Calculated properties

tetragonal LaFeCoGe2 (I-4m2) was studied in r²SCAN, where its net magnetic moment equals 0.00 μB per formula unit.